Simulation summary

compound, space group, functional, ΔH_mix relative to Hf3Pt (Pm-3n) and Hf3Ir (Pm-3n) [meV per atom]
Hf6IrPt, "Pm-3, No. 200", PET-MAD-S 1.6 (machine-learned potential), -1.054